[DD-RSH-CAM] wurtsalt ZnZrN2 in P3m1, Li on Zn's site: transition level above valence band (0/-1) = 0.00 eV, transition level below conduction band (0/-1) = 3.39 eV